| Formula | Symmetry | Method | Remark | Highest phonon wavenumber at q = 0 (without LO–TO splitting) [1/cm] |
|---|---|---|---|---|
| tetragonal Nb$_{2}$Si$_{2}$CN | P4mm | PET-MAD-S 1.6 (machine-learned potential) | without LO-TO splitting | 673 |